Calculated properties

According to DFT-r2SCAN, NbTi4O5 [No. 12] has a V_avg (vs. Li, lower cutoff 0.05 V) of 0.40 V, a gravimetric Li capacity (0.05 V lower cut-off) of 539 mAh/g and a volume change on Li uptake down to 0.05 V of 63 %.